Computed values

compound & space group & functional & result \\
\hline
orthorhombic ScHf$_{3}$Ir$_{4}$ & Pmmm & r2SCAN meta-GGA & interband part of Im ε(ω) at a photon energy of 3 eV 14; interband part of Im ε(ω) at a photon energy of 5 eV 15 \\
monoclinic Hf$_{2}$Au$_{6}$Ga & C2/m & r2SCAN meta-GGA & interband part of Im ε(ω) at a photon energy of 0.5 eV 36; interband part of Im ε(ω) at a photon energy of 0.75 eV 37; interband part of Im ε(ω) at a photon energy of 1 eV 34; interband part of Im ε(ω) at a photon energy of 1.25 eV 32; interband part of Im ε(ω) at a photon energy of 1.5 eV 27; interband part of Im ε(ω) at a photon energy of 2 eV 22 \\
tetragonal Sr$_{2}$IrN & P4/mmm & r²SCAN+rVV10 & interband part of Im ε(ω) at a photon energy of 3 eV 3.8; interband part of Im ε(ω) at a photon energy of 5 eV 2.6 \\
tetragonal VCoPdPt & I$\bar{4}$m2 & r2SCAN meta-GGA & interband part of Im ε(ω) at a photon energy of 0.5 eV 51; interband part of Im ε(ω) at a photon energy of 0.75 eV 58; interband part of Im ε(ω) at a photon energy of 1 eV 52; interband part of Im ε(ω) at a photon energy of 1.25 eV 54; interband part of Im ε(ω) at a photon energy of 1.5 eV 48; interband part of Im ε(ω) at a photon energy of 2 eV 32 \\
cubic Ti$_{3}$CuC & Pm$\bar{3}$m & r2SCAN meta-GGA & interband part of Im ε(ω) at a photon energy of 0.5 eV 9.0; interband part of Im ε(ω) at a photon energy of 0.75 eV 19; interband part of Im ε(ω) at a photon energy of 1 eV 24; interband part of Im ε(ω) at a photon energy of 1.25 eV 20; interband part of Im ε(ω) at a photon energy of 1.5 eV 20; interband part of Im ε(ω) at a photon energy of 2 eV 25 \\
tetragonal HfPd$_{4}$In$_{3}$ & I4/mmm & r2SCAN meta-GGA & interband part of Im ε(ω) at a photon energy of 0.5 eV 28; interband part of Im ε(ω) at a photon energy of 0.75 eV 38; interband part of Im ε(ω) at a photon energy of 1 eV 32; interband part of Im ε(ω) at a photon energy of 1.25 eV 25; interband part of Im ε(ω) at a photon energy of 1.5 eV 25; interband part of Im ε(ω) at a photon energy of 2 eV 18 \\
Ti3Ni2Al3 & P-62m & r2SCAN meta-GGA & interband part of Im ε(ω) at a photon energy of 3 eV 12; interband part of Im ε(ω) at a photon energy of 5 eV 9.3 \\
monoclinic Er$_{3}$Pd$_{7}$P$_{4}$ & C2/m & r2SCAN meta-GGA & interband part of Im ε(ω) at a photon energy of 0.5 eV 45; interband part of Im ε(ω) at a photon energy of 0.75 eV 30; interband part of Im ε(ω) at a photon energy of 1 eV 26; interband part of Im ε(ω) at a photon energy of 1.25 eV 21; interband part of Im ε(ω) at a photon energy of 1.5 eV 18; interband part of Im ε(ω) at a photon energy of 2 eV 14 \\
HfPdCu & P4/nmm & r2SCAN meta-GGA & interband part of Im ε(ω) at a photon energy of 3 eV 14; interband part of Im ε(ω) at a photon energy of 5 eV 12 \\
tetragonal YMg$_{4}$Zn$_{2}$ & P4$_{2}$/mnm & r2SCAN meta-GGA & interband part of Im ε(ω) at a photon energy of 3 eV 11; interband part of Im ε(ω) at a photon energy of 5 eV 3.6 \\
tetragonal SrY$_{2}$Ag$_{3}$ & P4/mmm & r2SCAN meta-GGA & interband part of Im ε(ω) at a photon energy of 0.5 eV 61; interband part of Im ε(ω) at a photon energy of 0.75 eV 38; interband part of Im ε(ω) at a photon energy of 1 eV 19; interband part of Im ε(ω) at a photon energy of 1.25 eV 9.6; interband part of Im ε(ω) at a photon energy of 1.5 eV 7.4; interband part of Im ε(ω) at a photon energy of 2 eV 4.8 \\
hexagonal Zr$_{2}$PTe & P6$_{3}$/mmc & r2SCAN meta-GGA & interband part of Im ε(ω) at a photon energy of 0.5 eV 24; interband part of Im ε(ω) at a photon energy of 0.75 eV 31; interband part of Im ε(ω) at a photon energy of 1 eV 40; interband part of Im ε(ω) at a photon energy of 1.25 eV 24; interband part of Im ε(ω) at a photon energy of 1.5 eV 16; interband part of Im ε(ω) at a photon energy of 2 eV 9.9 \\